[r2SCAN+SOC] Pt6In2N (space group Fm-3m, cubic): unit cell volume (36 atoms) = 561.7 Å³
[PET-OMAD-S (machine-learned potential)] AuAg2In2 (space group Aea2, orthorhombic): unit cell volume (20 atoms) = 411.3 Å³
[PET-OMAD-S (machine-learned potential)] ordered Sn0.75Si0.25 (space group P3m1, trigonal): unit cell volume (4 atoms) = 122.6 Å³
[DFT-r2SCAN] LiGdO2 (space group Pnma): cell volume V = 206.7 Å³, number of atoms in the cell = 16
[DFT-PBEsol] CuZn2GaS4 (space group I-42m, tetragonal): cell volume = 302.4 Å³, number of atoms in the cell = 16
[r2SCAN+rVV10] Tl4SrS3 (space group I4/mcm): conventional cell volume = 847.7 Å³, number of atoms in the cell = 32, volume per atom = 26.49 Å³
[DFT-r2SCAN] Ni43Au14Al2 (space group P-3, trigonal): volume of the conventional unit cell = 727.5 Å³, number of formula units Z = 1
[TPSS] OsSb4 (space group C2221, orthorhombic): cell volume (Z = 4) = 515.7 Å³
[DFT-PBEsol] CoNiCuAl2 (space group P3m1, trigonal): unit cell volume = 64.50 Å³, number of atoms in the cell = 5
[DFT-PBE] PtAgPb (space group Imma, orthorhombic): unit cell volume = 252.0 Å³, number of formula units Z = 4
[EAM (force field)] 2H-gold: cell volume V = 34.06 Å³, number of atoms in the cell = 2, volume per atom = 17.03 Å³
[DFT (LDA)] zinc gallium selenide (ZnGa2Se4) (space group P-42m, tetragonal): volume of the conventional unit cell = 159.7 Å³, number of formula units Z = 1, volume per atom = 22.82 Å³
[r2SCANh] Na7Co2O6 (space group C2/c, monoclinic): volume of the unit cell = 835.2 Å³, number of formula units Z = 4
[PET-MAD-S 1.6 (machine-learned potential)] ordered Na0.5Li0.5FeP (space group P4mm, tetragonal): volume of the conventional unit cell = 90.50 Å³, number of atoms in the cell = 6, volume per atom = 15.08 Å³
[DFT-r2SCAN] TmAu2Cd (space group Fm-3m, cubic): cell volume V = 321.6 Å³, number of atoms in the cell = 16
[DFT-r2SCAN] CaMg3SnN4 (space group Cm): conventional cell volume = 247.8 Å³, number of atoms in the cell = 18, volume per atom = 13.77 Å³
[DFT-r2SCAN] Li2NiGa2 (space group R-3m, rhombohedral): cell volume (hexagonal axes) = 194.4 Å³, number of formula units Z = 3
[DFT-r2SCAN] V2Os (space group I4/mmm, tetragonal): unit cell volume = 79.98 Å³, number of atoms in the cell = 6
[revPBE+D3(BJ)] arsenic trisulfide (As2S3) (space group C2/m, monoclinic): unit-cell volume (20 atoms) = 387.1 Å³
[DFT-PBEsol] InPS4 (space group I-4): cell volume (Z = 2) = 286.5 Å³
[DFT-r2SCAN] Ra3LaMn2O8 (space group Amm2): volume of the unit cell (28 atoms) = 431.8 Å³
[DFT-r2SCAN] CdAl4As4S (space group Cm, monoclinic): cell volume V (20 atoms) = 465.2 Å³
[DFT-PBE] Na2MnCl4 (space group Pbam, orthorhombic): cell volume V = 325.0 Å³, number of atoms in the cell = 14
[optPBE-vdW] TaNbN (space group P4/nmm, tetragonal): unit cell volume = 80.09 Å³, number of formula units Z = 2